Calculated properties

* SrGeSe2 (Pmc2_1, no. 26), for T = 600 K: r2SCAN+rVV10 κ_ph 1.2 W/(m K), monoisotopic lattice thermal conductivity 1.2 W/(m K), κ_L at 100 nm grain size 1.1 W/(m K), phonon thermal diffusivity D_ph 0.75 mm²/s, heat capacity at constant volume (C_v) 1.59 MJ/(m³ K), anharmonic linewidth/frequency (heat-capacity-weighted, %) 4.5
* BaMo2O4(PO4)2 (P2_1/c, no. 14), for T = 600 K: r2SCAN lattice thermal conductivity κ_L in the a direction 1.9 W/(m K), b-axis lattice thermal conductivity 1.1 W/(m K), lattice part of the thermal conductivity along c 1.1 W/(m K)
* BaBOF3 (P2_1/c, no. 14), for T = 600 K: r2SCAN lattice thermal conductivity κ_L in the a direction 0.86 W/(m K), b-axis lattice thermal conductivity 0.75 W/(m K), lattice part of the thermal conductivity along c 2.3 W/(m K)
* post-perovskite CaPtO3, for T = 300 K: r2SCAN κ_ph 27 W/(m K), monoisotopic lattice thermal conductivity 27 W/(m K), κ_L at 100 nm grain size 16 W/(m K), phonon thermal diffusivity D_ph 9.8 mm²/s, heat capacity at constant volume (C_v) 2.74 MJ/(m³ K), anharmonic linewidth/frequency (heat-capacity-weighted, %) 0.72
* antiperovskite Mg3BiN, for T = 300 K: r2SCAN κ_ph 6.6 W/(m K), monoisotopic lattice thermal conductivity 6.8 W/(m K), κ_L at 100 nm grain size 4.5 W/(m K), phonon thermal diffusivity D_ph 3.1 mm²/s, heat capacity at constant volume (C_v) 2.14 MJ/(m³ K), anharmonic linewidth/frequency (heat-capacity-weighted, %) 1.9
* GaAl2Sb3 (gallium aluminum antimonide) (Cc, no. 9), for T = 300 K: r2SCAN+rVV10 κ_ph 41 W/(m K), monoisotopic lattice thermal conductivity 42 W/(m K), κ_L at 100 nm grain size 8.5 W/(m K), phonon thermal diffusivity D_ph 31 mm²/s, heat capacity at constant volume (C_v) 1.32 MJ/(m³ K), anharmonic linewidth/frequency (heat-capacity-weighted, %) 0.38
* Sr2Ca2As2O (I4/mmm, no. 139), for T = 300 K: r2SCAN+rVV10 κ_ph 4.2 W/(m K), monoisotopic lattice thermal conductivity 4.3 W/(m K), κ_L at 100 nm grain size 3.0 W/(m K), phonon thermal diffusivity D_ph 2.7 mm²/s, heat capacity at constant volume (C_v) 1.59 MJ/(m³ K), anharmonic linewidth/frequency (heat-capacity-weighted, %) 1.5
* Zn2PN3 (Cmc21), at 300 K: r2SCAN κ_ph 30 W/(m K), monoisotopic lattice thermal conductivity 31 W/(m K), κ_L at 100 nm grain size 9.3 W/(m K), phonon thermal diffusivity D_ph 11 mm²/s, heat capacity at constant volume (C_v) 2.64 MJ/(m³ K), anharmonic linewidth/frequency (heat-capacity-weighted, %) 1.1
* Ba2CaC6O6N6 (R-3, no. 148), for T = 300 K: r2SCAN κ_ph 2.6 W/(m K), monoisotopic lattice thermal conductivity 2.6 W/(m K), κ_L at 100 nm grain size 2.0 W/(m K), phonon thermal diffusivity D_ph 1.4 mm²/s, heat capacity at constant volume (C_v) 1.86 MJ/(m³ K), anharmonic linewidth/frequency (heat-capacity-weighted, %) 2.5
* CdS (cadmium sulfide) (R3m, no. 160), for T = 300 K: r2SCAN+rVV10 κ_ph 8.9 W/(m K), monoisotopic lattice thermal conductivity 9.3 W/(m K), κ_L at 100 nm grain size 4.4 W/(m K), phonon thermal diffusivity D_ph 5.8 mm²/s, heat capacity at constant volume (C_v) 1.53 MJ/(m³ K), anharmonic linewidth/frequency (heat-capacity-weighted, %) 0.92; vs experimental value: CdS (P63mc): thermal conductivity 0.2 W/(cm K) (300 K)
* CrV2S6 (chromium vanadium sulfide) (P2/c, no. 13), for T = 300 K: r2SCAN+rVV10 κ_ph 5.5 W/(m K), monoisotopic lattice thermal conductivity 5.5 W/(m K), κ_L at 100 nm grain size 3.4 W/(m K), phonon thermal diffusivity D_ph 2.8 mm²/s, heat capacity at constant volume (C_v) 1.99 MJ/(m³ K), anharmonic linewidth/frequency (heat-capacity-weighted, %) 2.9
* Mg6ZnVO8 (magnesium zinc vanadium oxide) (P4/mmm, no. 123), for T = 300 K: r2SCAN+U lattice thermal conductivity κ_L in the a direction 24 W/(m K), b-axis lattice thermal conductivity 24 W/(m K), lattice part of the thermal conductivity along c 21 W/(m K)
* LaInTe2 (Amm2), at 300 K: r2SCAN+rVV10 κ_ph 1.4 W/(m K), monoisotopic lattice thermal conductivity 1.4 W/(m K), κ_L at 100 nm grain size 1.2 W/(m K), phonon thermal diffusivity D_ph 1.0 mm²/s, heat capacity at constant volume (C_v) 1.31 MJ/(m³ K), anharmonic linewidth/frequency (heat-capacity-weighted, %) 3.4
* Yb2CuGe4O12 (P-1, no. 2), for T = 300 K: r2SCAN lattice thermal conductivity κ_L in the a direction 3.9 W/(m K), b-axis lattice thermal conductivity 4.2 W/(m K), lattice part of the thermal conductivity along c 4.0 W/(m K)
* YF3 (yttrium fluoride) (P6_3/m, no. 176), for T = 300 K: r2SCAN κ_ph 7.3 W/(m K), monoisotopic lattice thermal conductivity 7.3 W/(m K), κ_L at 100 nm grain size 5.2 W/(m K), phonon thermal diffusivity D_ph 2.8 mm²/s, heat capacity at constant volume (C_v) 2.64 MJ/(m³ K), anharmonic linewidth/frequency (heat-capacity-weighted, %) 2.0
* Y2ZnSe4 (Fd-3m), at 300 K: r2SCAN+rVV10 κ_ph 4.3 W/(m K), monoisotopic lattice thermal conductivity 4.3 W/(m K), κ_L at 100 nm grain size 2.3 W/(m K), phonon thermal diffusivity D_ph 2.9 mm²/s, heat capacity at constant volume (C_v) 1.50 MJ/(m³ K), anharmonic linewidth/frequency (heat-capacity-weighted, %) 1.6
* LiFeSi2O6 pyroxene (P2_1/c, no. 14), for T = 300 K: r2SCAN+U κ_ph 4.7 W/(m K), monoisotopic lattice thermal conductivity 4.7 W/(m K), κ_L at 100 nm grain size 3.8 W/(m K), phonon thermal diffusivity D_ph 1.8 mm²/s, heat capacity at constant volume (C_v) 2.63 MJ/(m³ K), anharmonic linewidth/frequency (heat-capacity-weighted, %) 2.3
* BiB2O4(OH) (P3_1, no. 144), for T = 300 K: r2SCAN lattice thermal conductivity κ_L in the a direction 0.99 W/(m K), b-axis lattice thermal conductivity 0.99 W/(m K), lattice part of the thermal conductivity along c 1.9 W/(m K)
* BaFe(SeO4)2 (P-1, no. 2), for T = 600 K: r2SCAN+U κ_ph 1.2 W/(m K), monoisotopic lattice thermal conductivity 1.2 W/(m K), κ_L at 100 nm grain size 1.1 W/(m K), phonon thermal diffusivity D_ph 0.45 mm²/s, heat capacity at constant volume (C_v) 2.70 MJ/(m³ K), anharmonic linewidth/frequency (heat-capacity-weighted, %) 7.2
* Cr2VSe4 (chromium vanadium selenide) (C2/m, no. 12), for T = 600 K: r2SCAN κ_ph 4.2 W/(m K), monoisotopic lattice thermal conductivity 4.2 W/(m K), κ_L at 100 nm grain size 3.2 W/(m K), phonon thermal diffusivity D_ph 2.0 mm²/s, heat capacity at constant volume (C_v) 2.08 MJ/(m³ K), anharmonic linewidth/frequency (heat-capacity-weighted, %) 1.7
* SrMg3(P2O7)2 (P2_1/c, no. 14), for T = 300 K: r2SCAN lattice thermal conductivity κ_L in the a direction 3.5 W/(m K), b-axis lattice thermal conductivity 3.1 W/(m K), lattice part of the thermal conductivity along c 3.8 W/(m K)
* Co2PtS4 (cobalt platinum sulfide) (Fd-3m, no. 227), for T = 600 K: r2SCAN (remark: metallic, and in good metals electrons carry most of the heat; the lattice part leaves out scattering by electrons, so may be too high) κ_ph 5.9 W/(m K), monoisotopic lattice thermal conductivity 6.0 W/(m K), κ_L at 100 nm grain size 4.0 W/(m K), phonon thermal diffusivity D_ph 2.3 mm²/s, heat capacity at constant volume (C_v) 2.61 MJ/(m³ K), anharmonic linewidth/frequency (heat-capacity-weighted, %) 1.5
* BaZnO2 (barium zinc oxide) (Pnma, no. 62), for T = 300 K: r2SCAN lattice thermal conductivity κ_L in the a direction 3.3 W/(m K), b-axis lattice thermal conductivity 5.2 W/(m K), lattice part of the thermal conductivity along c 3.2 W/(m K)
* Cu2GaAlS4 (I-4), at 600 K: r2SCAN κ_ph 3.6 W/(m K), monoisotopic lattice thermal conductivity 3.6 W/(m K), κ_L at 100 nm grain size 1.8 W/(m K), phonon thermal diffusivity D_ph 1.6 mm²/s, heat capacity at constant volume (C_v) 2.17 MJ/(m³ K), anharmonic linewidth/frequency (heat-capacity-weighted, %) 5.9